DFT results

Compound; Symmetry; System; Theory; Result; lab value
P4/mmm Sr2Nb5O9(001) on I4/mmm SrO2(001); -; -; r2SCAN+rVV10; "d_min (film–substrate) 1.75 Å; interface dipole potential step ΔV -1.61 eV"; -
Sr5Ba2Na2Si16; P1; -; r2SCAN meta-GGA; average volume per atom 26.5 Å^3/atom; -
spinel CdCr2O4; Fd-3m; at 300 K; r2SCAN+U; "phonon frequency below which 50% of the heat is carried for a grain size of 100 nm 178 cm^-1; phonon frequency below which 90% of the heat is carried for a grain size of 100 nm 310 cm^-1"; -
Zn3PI3; Pm; uniaxial strain ∥ [100]: -3.6%, transverse dimensions constant; HSE03; calculated direct band gap 2.845 eV; -
Cs2Ag2MgBr6; R-3m; -; r2SCAN+rVV10; "hole effective mass in the ab plane 1.5 m_e; c-axis hole mass mh,c 46 m_e"; -
(010)-oriented Cu2BaSb2Se6 surface; P-1; 6.8 Å thick; HISS; calculated direct band gap 1.603 eV; -
FeTi2O5; Cmcm; -; r2SCAN+U; "root-mean-square displacement of Fe along one axis at 298 K 0.077 Å; root-mean-square displacement of Ti along one axis at 298 K 0.067 Å; root-mean-square displacement of O along one axis at 298 K 0.083 Å"; -
(11-22)-oriented Tl3Ho5 surface; P6_3/mcm; -; r2SCAN meta-GGA; surface formation energy 1.05 J/m^2; -
SnAuNb2; I4/mmm; -; PBEsol with spin–orbit coupling; phonon energy at 50% accumulation of the 77 K electrical resistivity 13 meV; -
Ag4Sb3S8; R-3m; 121Sb Mössbauer parameters; r2SCAN meta-GGA; "Sb Mössbauer isomer shift with respect to InSb -5.66 mm/s; Sb Mössbauer quadrupole coupling constant e²qQ -2.01 mm/s; principal EFG component Vzz at the Sb site 4.58 ×10²¹ V/m²; EFG asymmetry (Sb) 0.06"; -
Ra2H2Te; I4/mmm; -; r2SCAN+rVV10; "average phonon frequency of the Ra atoms 63 cm^-1; average phonon frequency of the H atoms 751 cm^-1; average phonon frequency of the Te atoms 76 cm^-1"; -
AlBiSr2Te5; Cmc2_1; -; HSE06 hybrid DFT; "calculated minimum direct band gap 1.86 eV; bandgap calculated with spin–orbit coupling (SOC) 1.24 eV; calculated minimum direct band gap with spin-orbit coupling 1.37 eV"; -
SrCa5Se6; C2/m; -; r2SCAN+rVV10; "average on-site IFC (Sr) 96 N/m; average on-site IFC (Ca) 77 N/m; average on-site IFC (Se) 85 N/m"; -
Ti2MgO4; P1; -; r2SCAN+U; "electron DOS mass mde 5.5 m_e; conduction band effective density of states Nc at 300 K 3.3e+20 per cm³; energy separation to the next conduction band of the same spin 0.06 eV; energy offset to the CBM of the other spin channel 0.15 eV; hole effective mass 4.7 m_e; hole density-of-states effective mass 7.1 m_e"; -
PdY2Te3; Pnma; -; r2SCAN+rVV10; "energy above hull (E_hull) 43 meV atom⁻¹; cohesive energy 4.83 eV atom⁻¹; theoretical density 6.96 g/cm3; ΔEf with SOC -1.376 eV atom⁻¹"; -
PdCaGe; P6_3/mmc; -; r2SCAN meta-GGA; "average DOS within approximately ±0.2 eV of the Fermi level 0.491 states/eV per atom; isotropically averaged Drude plasma energy 5.509 eV; intraband plasma frequency ωp (E ∥ ab) 5.639 eV; Drude ħω_p (c-axis component) 5.240 eV; direction-averaged ρλ 11.98 10⁻¹⁶ Ω m²; ρ0λ within the basal plane 11.84 10⁻¹⁶ Ω m²"; -
Al2AgBa; R-3m; -; r2SCAN meta-GGA; "mean net atomic charge of Ba from Bader analysis 1.16 e; mean net atomic charge of Ag from Bader analysis -1.90 e; mean net atomic charge of Al from Bader analysis 0.37 e"; -
GaPtPr; Pnma; -; r2SCAN meta-GGA; "elastic shear modulus 28.4 GPa; Young's modulus 78.4 GPa; ν 0.38; theoretical density 10.6 g/cm3; bulk modulus −V(∂P/∂V) 105 GPa; universal elastic anisotropy index 0.60"; -
TiNbGeSi3; C2; cell parameters taken from HfTiGeSi3; DFT (PBEsol); "average DOS within approximately ±0.2 eV of the Fermi level 0.286 states/eV per atom; isotropically averaged Drude plasma energy 4.071 eV; direction-averaged ρλ 21.11 10⁻¹⁶ Ω m²"; -
LaRh2GaAs; P4/nmm; -; r2SCAN meta-GGA; "elastic shear modulus 41.3 GPa; Young's modulus 113 GPa; ν 0.36; theoretical density 8.77 g/cm3; bulk modulus −V(∂P/∂V) 138 GPa; universal elastic anisotropy index 0.31"; -
RbFeF4; P4/mmm; -; r2SCAN+U; "Néel temperature 227 K; mean-field estimate of the ordering temperature 444 K; asymptotic Curie temperature -465 K; bandwidth of the spin-wave dispersion 46 meV; maximum spin wave speed c_max 19 km/s; magnon velocity (minimum) 4.2 km/s"; RbFeF4 (phase not stated): Néel temperature 133.8 K (single crystal, Mössbauer spectroscopy)
Al3RuLa; P6_3/mmc; -; r2SCAN meta-GGA; "shortest Ru–Al distance 2.33 Å; shortest La–Al distance 3.24 Å"; -
RuO3 (ruthenium trioxide); P6_322; -; r2SCAN meta-GGA; "reflection dip wavelength λ_dip 560 nm; R at the reflectance dip 47 %"; -
GaPd6Sr2Ge; C2/m; -; r2SCAN meta-GGA; "interband imaginary permittivity ε″ at 3 eV 11; interband imaginary permittivity ε″ at 5 eV 4.0"; -
orthorhombic Ni3Ta; -; uniaxial strain ∥ [100]: +2%, transverse dimensions constant; mBEEF; average DOS within approximately ±0.2 eV of the Fermi level 0.604 states/eV per atom; -
C10H10BiN11; Cmc21; -; r2SCAN+rVV10; "number of electrons in occupied 6s states per Bi atom 1.9; VBM-referenced center of mass of the occupied Bi 6s partial DOS -9.00 eV; number of electrons in occupied 6p states per Bi atom 1.6; VBM-referenced center of mass of the occupied Bi 6p partial DOS -4.57 eV; number of electrons in occupied 2p states per C atom 2.9; VBM-referenced center of mass of the occupied C 2p partial DOS -5.22 eV"; -
SnNi8Sc3; Cm; Sc(Ni)[0] defect (site 2 of 4), 36-site supercell; vdW-DF-C09; average DOS within approximately ±0.4 eV of the Fermi level 0.821 states/eV per atom; -
Ni2SbTe2; P6_3/mmc; -; r2SCAN+rVV10; "real part of the dielectric constant at a wavelength of 633 nm -2.0; imaginary part of the dielectric constant at a wavelength of 633 nm 27"; -
C10H10Cu3N4O12; P21/c; -; r2SCAN+rVV10; "elastic shear modulus 18.9 GPa; Young's modulus 48.6 GPa; ν 0.28; theoretical density 2.67 g/cm3; bulk modulus −V(∂P/∂V) 22.6 GPa; universal elastic anisotropy index 7.9"; -
MoLiOF4; P4/n; -; r2SCAN+U+rVV10; K0 31 GPa; -
GaCuCs2Cl6; Fm-3m; -; HSEsol; E_f -1.50 eV atom⁻¹; -
PdCeCl6; P-1; -; r2SCAN+rVV10; "energy above hull (E_hull) 91 meV atom⁻¹; cohesive energy 3.70 eV atom⁻¹; theoretical density 3.67 g/cm3"; -